Computed values

SrCa$_3$Ru$_4$O$_{12}$ [#6] / r²SCAN / total spin moment per formula unit: 8.0 μB
Mg$_2$ZnTeS$_2$ [#36] / r²SCAN / total magnetic moment per formula unit: 0.00 μ_B
Tl4CdTe3 [Ibam] / r2SCAN+rVV10 / net magnetisation: 0.00 μB per formula unit
RhPt$_{12}$Zn$_3$ [#123] / r²SCAN / net magnetisation: 0.00 μB per formula unit
FeAlO(PO$_4$) [#14] / r2SCAN+U / total magnetic moment: 0.00 μB per formula unit
Nd$_2$Rh$_4$Sn$_3$ [#64] / r²SCAN (remark: 4f moments left out) / net moment per formula unit: 0.00 μB
Mg$_5$MnS$_6$ [#12] / optB88-vdW+SOC (remark: other calculations of this phase find no net moment) / net moment per formula unit: 5.00 μB
LiSrAg$_2$ [#194] / r²SCAN / total magnetic moment: 0.00 μB per formula unit